compound & space group & system & theory & remark & result \\
\hline
GaBrI2 & No. 2 & at 8 GPa & r²SCAN+D3(BJ) & without LO-TO splitting & highest phonon wavenumber at q = 0 (without LO–TO splitting) 300 1/cm \\
CdTeI & No. 12 & - & derived from HSE06 and from an estimate of the branch point (r²SCAN+rVV10) & - & shifted BPE referenced to the bottom of the conduction band -0.907 eV \\
kesterite-type Ag2ZnGeS4 & - & - & r2SCAN & signs depend on the cell's orientation & r41 -3.35 pm/V; r63 -3.19 pm/V; r51 0.20 pm/V; r13 -0.15 pm/V \\
AgIn3P2Se2 & No. 115 & at 300 K & r²SCAN+rVV10 & - & median group velocity of heat-carrying phonons along the direction of highest thermal conductivity 1.1 km/s; κ-weighted median phonon lifetime for transport along the most conductive direction 7.9 ps \\
β-(AlxGa1−x)2O3 (x = 0.375)/β-(AlxGa1−x)2O3 (x = 0.625) heterojunction on β-Al1.25Ga0.75O3(−201) & - & - & a dielectric-dependent hybrid + SOC & - & conduction band discontinuity ΔE_c (positive if higher in β-Al1.25Ga0.75O3) 0.488 eV; computed E_g(β-Al0.75Ga1.25O3) 6.055 eV; computed E_g(β-Al1.25Ga0.75O3) 6.704 eV \\
4H-SiC & P63mc & Cl on C's site next to interstitial H & HSE06 & Cl_C–H_i(+4) may not be converged & E_bind (positive = bound) for (Cl_C–H_i)^{4+} from Cl_C^{3+} + H_i^{+} -0.91 eV \\
L12 PtPd3 & No. 221 & -2% biaxial strain in the (001) plane & optB86b-vdW & - & softest optical mode frequency at q = 0 (negative if unstable) 130.2 1/cm \\
Sc2Au6In & C2/m & - & r2SCAN & metallic, and in good metals electrons carry most of the heat & ratio of bulk modulus to shear modulus 4.31; longitudinal sound velocity v_L 3.42 km/s; transverse acoustic velocity 1.44 km/s; average sound velocity 1.63 km/s; T_Debye 183 K; κ_ph,min 0.50 W/mK \\
NaAuS2 & No. 14 & - & r2SCAN & - & ⟨V_Bader⟩(Na) 9.6 Å^3; ⟨V_Bader⟩(Au) 21.0 Å^3; ⟨V_Bader⟩(S) 27.3 Å^3 \\
Co2AlSi2 (0001) on monoclinic BiVO4 (11-1) & - & - & r²SCAN+rVV10 & - & shortest nearest-neighbour distance across the interface 1.67 Å; interface dipole (ID) 0.873 eV \\
K2O2 & Cmce & at 300 K & r2SCAN & - & grain-interior phonon thermal conductivity parallel to a at 100 nm grain size 2.5 W/mK; lattice thermal conductivity along the b axis within a single 100 nm grain 2.2 W/mK; grain-interior phonon thermal conductivity parallel to c at 100 nm grain size 2.5 W/mK \\
NbFeC & No. 129 & - & r2SCAN & - & crystallographic density D_x 7.56 g/cm³; formation energy with respect to competing phases 30 meV per atom; atomization energy per atom 6.64 eV/atom; electronic DOS g(E_F) 0.20 per eV per atom \\